First-principles data

According to r2SCAN+rVV10, R-3m HgIn(10-14)/Fm-3m SrS(100), coincidence cell 2 has a minimum distance across the interface d_min of 2.77 Å and an interface dipole barrier of 1.30 eV.